Computed values

Calculations on spinel CdCr2O4 (Fd-3m) with r²SCAN+U yield a total spin moment of 6.00 μB/formula unit.

With hybrid DFT (HSE06), we obtain for FeIrNiGa (#216) a total spin moment of 5.52 μB/formula unit.

With DFT (PBEsol), we obtain for B2 TiCo (Pm-3m) a total spin moment of 0.74 μB/formula unit.

Calculations on Na8Ir(HF2)F10 (#12) with DFT (r2SCAN) yield a total spin moment of 0.00 μB/formula unit.